crystal; space group; case; method; lattice thermal conductivity in its best direction at 100 K by the Boltzmann equation in r2SCAN [W/(m K)]; mean lattice thermal conductivity with one isotope of each element at 100 K by the Boltzmann equation in r2SCAN [W/(m K)]; share of the heat-carrying phonons' scattering that is by four-phonon collisions at 100 K by the Boltzmann equation in r2SCAN [%]; free path beyond which half of the heat is carried at 100 K by the Boltzmann equation in r2SCAN [nm]; lattice thermal conductivity along a at 100 K by the Boltzmann equation in r2SCAN [W/(m K)]; lattice thermal conductivity along b at 100 K by the Boltzmann equation in r2SCAN [W/(m K)]
Sr2ScSbO6; P21/c; temperature: 100; r²SCAN; 12.71; 11.35; 4.9; 119.5; 10.84; 12.71